DFT results

Task: estimate the r2SCAN+rVV10 result for C<sub>16</sub>H<sub>12</sub> (P2<sub>1</sub>/c, No. 14).
Answer: shear modulus 4.9 GPa, Young's modulus 13.0 GPa, Poisson ratio 0.32, density 1.30 g/cm³, hydrostatic bulk modulus 11.5 GPa and universal anisotropy index 6.0

Q: What does DFT-r2SCAN give for B<sub>4</sub>C<sub>3</sub>Ni<sub>4</sub>Y<sub>3</sub> (I4/mmm, No. 139)?
A: The shear modulus is 89.2 GPa, the Young's modulus is 229 GPa, the Poisson ratio is 0.29, the density is 6.01 g/cm³, the hydrostatic bulk modulus is 179 GPa and the universal anisotropy index is 0.24.

Q: What does DFT-r2SCAN give for C<sub>3</sub>Sc<sub>2</sub>Ta (Immm, No. 71)?
A: The shear modulus is 145 GPa and the Young's modulus is 355 GPa.

Task: estimate the DFT-r2SCAN result for AuBa<sub>2</sub>GaRh (P4/nmm, No. 129).
Answer: shear modulus 15.8 GPa, Young's modulus 40.4 GPa, Poisson ratio 0.28, density 6.84 g/cm³, hydrostatic bulk modulus 25.1 GPa and universal anisotropy index 2.3